DFT results

- InAlSn3N4 [#1]: DFT-r2SCAN mean atomic volume 15.9 Å³/atom
- NbWMo4 [#35], (100) surface, 7.9 Å thick film: mBEEF (remark: doubtful: it includes the strain energy of another functional's geometry) surface formation energy 3.32 J/m2
- Cd5HgS6 [#157]: DFT-PBEsol frequency of the lowest Γ-point optical mode (negative values denote imaginary frequencies) 36.14 cm-1, κl,avg (300 K) 3.978 W/(m K), lattice thermal conductivity in the c direction at 300 K 4.374 W/(m K)
- CsSmCdSe3 [Cmcm]: r2SCAN+rVV10 isochoric specific heat capacity (298 K) 0.230 kJ/(kg K)
- chalcopyrite silver indium selenide, +0.5% (110) biaxial strain: r2SCANh theoretical minimum direct band gap 0.982 eV, energy relative to the unstrained structure 0.317 meV/atom, average in-plane stress (tensile positive) 0.366 GPa; vs experiment: unstrained AgInSe2 (chalcopyrite, I-42d): band gap = 1.24 eV (300 K)
- amorphous 93Ta2O5–7Lu2O3 (mol%): r2SCAN+rVV10 (remark: a learned potential made the glass; this method failed its lab check; its conductivities tend to be low) κAF(300 K) 0.670 W/(m K), thermal diffusivity α at 300 K 0.303 mm²/s
- Mn3Pd4Ga [#139]: DFT-r2SCAN interband ε2 at 0.5 eV 48, interband ε2 at 0.75 eV 41, interband ε2 at 1 eV 35, interband ε2 at 1.25 eV 31, interband ε2 at 1.5 eV 26, interband ε2 at 2 eV 23
- PdPt6Zn [#123]: DFT-r2SCAN plasma frequency ωp 5.68 eV, √⟨v_F²⟩ 4.17 ×10⁵ m/s, ρ0 × λ 7.02 ×10⁻¹⁶ Ω m², lowest Drude plasma frequency 5.22 eV, highest plasma frequency ωp in any direction 5.89 eV, ρλ product along the best axis 6.72 ×10⁻¹⁶ Ω m²
- Mn6FeCo [#123]: r2SCAN+DMFT at 600 K with a fixed double counting T_vis of a 10 nm metal film from DMFT 17 %, theoretical paramagnetic-state gap in the dynamical mean-field theory calculation of optical properties 0.0 eV, DMFT optical conductivity integrated up to 0.5 eV, normalized to the band-structure value 57 %, DMFT-calculated linear absorption coefficient for 5000 nm light 34.2 per μm, DMFT reflectance at 5000 nm 87 %, α_sol (flat surface, DMFT) 29.8 %
- TiTaNi2Si4 [#25]: HSE12 bulk elastic modulus 171 GPa
- ThPu2C2 [#166]: DFT-r2SCAN interband ε2 at 0.5 eV 50, interband ε2 at 0.75 eV 31, interband ε2 at 1 eV 23, interband ε2 at 1.25 eV 24, interband ε2 at 1.5 eV 22, interband ε2 at 2 eV 17
- AcBi3S6 [#11], europium substitutional on bismuth (Eu_Bi), site 2e, (x, y, z) = (0.81, 0.25, 0.52), μ limit with the lowest defect E_form: r2SCAN+rVV10 with HSE06 band edges formation energy ΔEf with the Fermi level at the center of the bandgap 0.34 eV
- wolframite-type scandium tantalate [#13], tantalum self-interstitial (Ta_i): DD-RSH-CAM (remark: further charges may be stable) E(2-/3-) - E_VBM 6.19 eV, E_CBM - E(2-/3-) 0.89 eV
- CaMgO2 [Pnma], holes: r2SCAN with spin–orbit coupling 900 K Seebeck coefficient when doped to 1e+18 carriers per cubic centimeter 800 μV K⁻¹, 900 K Seebeck coefficient when doped to 1e+19 carriers per cubic centimeter 601 μV K⁻¹, 900 K Seebeck coefficient when doped to 1e+20 carriers per cubic centimeter 403 μV K⁻¹, 900 K Seebeck coefficient when doped to 1e+21 carriers per cubic centimeter 207 μV K⁻¹
- NbWNi6 [#25]: DFT-r2SCAN bulk elastic modulus 251 GPa
- BaCu2Sb2 [#12]: DFT-r2SCAN interband ε2 at 0.5 eV 11, interband ε2 at 0.75 eV 16, interband ε2 at 1 eV 19, interband ε2 at 1.25 eV 15, interband ε2 at 1.5 eV 16, interband ε2 at 2 eV 13
- V4MnRu3 [#123]: DFT-r2SCAN V 3d partial density of states at the Fermi level per eV per V atom 1.08, Mn 3d partial density of states at the Fermi level per eV per Mn atom 0.47, Ru 4d partial density of states at the Fermi level per eV per Ru atom 0.58
- Mo4AsP7 [#1]: DFT-r2SCAN density ρ 6.220 g/cm^3, mean NN distance 2.279 Å, length of lattice vector a 5.857 Å, cell parameter along the b axis 5.954 Å, lattice parameter c 5.955 Å, mean nearest-neighbor distance dNN(P) 2.178 Å
- RbYbO2 [#166], 600 K: DFT-r2SCAN median mean free path of heat-carrying phonons 9.0 nm, median heat-carrier speed 2.3 km/s, median lifetime of heat-carrying phonons 4.1 ps
- KMgCl2F [P4/mmm]: DFT-r2SCAN ΔE_hull 47 meV/atom, atomization energy per atom 3.87 eV per atom, density ρ 2.52 g/cm^3
- BaSrH2F6 [#15]: DFT-r2SCAN electron DOS effective mass 0.51 m_e, Nc at 300 K 9.3e+18 per cm³, energy separation between the two lowest conduction bands 0.91 eV, hole effective mass mp* 12 m_e, m*_DOS,h 11 m_e, Nv at 300 K 8.7e+20 per cm³
- Mg2Ti3O8 [#186], lithium substitutional on magnesium (Li_Mg), 2b position, fractional coordinates 1/3, 2/3, 0: r2SCAN with HSE06 band edges unpaired electron count at charge 0 1, unpaired electron count at charge -1 0.00
- Ta3Ga2N [#213]: DFT-r2SCAN elastic shear modulus 113 GPa, E 291 GPa, Poisson ratio 0.29, density ρ 13.6 g/cm^3, B 228 GPa, universal elastic anisotropy index 0.06
- Ba8NiPd2 [#12]: r2SCAN+rVV10 theoretical band gap 0.00 eV
- VPdIr2Pt2 [#12], m/n superlattice, m = 1, n = 1: DFT (LDA) density of states N(E) averaged over approximately EF ± 0.4 eV 1.217 states/eV per atom
- Fm-3m Pt(100) on Fm-3m TaC(100): r2SCAN+rVV10 interface separation energy 3.67 J/m2, d_min (film–substrate) 2.15 Å, work function of Pt minus that of TaC 2.14 eV
- Ba2PuO5(OH) [#1]: r2SCAN+U 5p-projected electron count per Ba site in the occupied bands 5.9, centre of gravity of the occupied Ba 5p states with respect to the top of the valence band -10.77 eV, 6d-projected electron count per Pu site in the occupied bands 1.8, centre of gravity of the occupied Pu 6d states with respect to the top of the valence band -3.32 eV, 5f-projected electron count per Pu site in the occupied bands 4.8, centre of gravity of the occupied Pu 5f states with respect to the top of the valence band -1.89 eV
- Ni2FeGe [P4/mmm]: DFT-r2SCAN worst-axis ρ0λ 53.3 ×10⁻¹⁶ Ω m²
- EuIn2As2 [#194]: r2SCAN+rVV10 interband ε2 at 0.5 eV 8.1, interband ε2 at 0.75 eV 9.1, interband ε2 at 1 eV 8.6, interband ε2 at 1.25 eV 4.6, interband ε2 at 1.5 eV 3.0, interband ε2 at 2 eV 4.0
- Y2Pt3PdAl2 [#156], uniaxial strain ∥ [0001]: -0.5%: DFT-HSE06 theoretical band gap 0.00 eV
- Tl3Ba2US6 [#12]: r2SCAN+rVV10 elastic stiffness constant C11 71.4 GPa, elastic stiffness constant C12 24.3 GPa, elastic stiffness constant C13 27.0 GPa, elastic stiffness constant C22 60.2 GPa, elastic stiffness constant C23 20.2 GPa, elastic stiffness constant C33 47.8 GPa
- Pd5Zn6 [#71]: DFT-r2SCAN density of states at the Fermi energy 0.31 per eV per atom